DFT results

compound & symmetry & functional & result \\
\hline
monoclinic InAl2Sb3 & Cc, No. 9 & r²SCAN+rVV10 & hole mass (at 17° from the normal to the bc plane) 0.36 m_e; hole mass (at 17° from c) 0.38 m_e; hole mass (along b) 0.42 m_e \\
monoclinic C14H10Cl2N2 & P2_1/c, No. 14 & r²SCAN+rVV10 & hole mass (along a) 1.5 m_e; hole mass (along b) 25 m_e; hole mass (normal to the ab plane) 43 m_e \\
Ca5Sn2P6 & Pbam & DFT (r2SCAN) & hole mass (along c) 0.42 m_e; hole mass (along b) 0.42 m_e; hole mass (along a) 0.98 m_e \\
monoclinic Pb2TiO(SeO3)2ClF & P2_1, No. 4 & DFT (r2SCAN) & hole mass (at 9° from a) 2.4 m_e; hole mass (along b) 4.4 m_e; hole mass (at 9° from the normal to the ab plane) 6.7 m_e \\
Sr2HfGeO6 & P4/mmm & DFT (r2SCAN) & hole mass (in the ab plane) 2.1 m_e; hole mass (along c) 1.9 m_e \\
rhombohedral CsLiTl2Br8 & R32, No. 155 & r²SCAN+rVV10 & hole mass (in the ab plane) 1.8 m_e; hole mass (along c) 4.8 m_e \\
rhombohedral SrZrN2 & R-3m, No. 166 & DFT (r2SCAN) & hole mass (in the ab plane) 0.44 m_e; hole mass (along c) 1.1 m_e \\
monoclinic LiHBrCl & Cm, No. 8 & r²SCAN+rVV10 & hole mass (at 6° from a) 0.98 m_e; hole mass (along b) 2.4 m_e; hole mass (at 6° from the normal to the ab plane) 8.2 m_e \\
trigonal Cr2ZrO8 & P-3m1, No. 164 & r²SCAN+rVV10 & hole mass (in the ab plane) 3.3 m_e; hole mass (along c) 4.7 m_e \\
Sr2CeHfO6 & P21/c & DFT (r2SCAN) & hole mass (at 5° from the normal to the ab plane) 3.4 m_e; hole mass (at 5° from a) 4.9 m_e; hole mass (along b) 5.2 m_e \\
Na2TlSn2Cl7 & Imm2 & r²SCAN+rVV10 & hole mass (along a) 0.26 m_e; hole mass (along c) 0.31 m_e \\
RbMoO2(AsO4) & Fddd & DFT (r2SCAN) & hole mass (along c) 8.4 m_e; hole mass (along b) 11 m_e; hole mass (along a) 14 m_e \\